Within DFT (r2SCAN), rhombohedral AgFe3O6 (R3) is found to have a net magnetic moment of 3.0 μB per formula unit. trigonal Mg7O9V2 (P-31m) was studied in DFT-PBE, where its magnetic moment equals 0.00 μB/formula unit.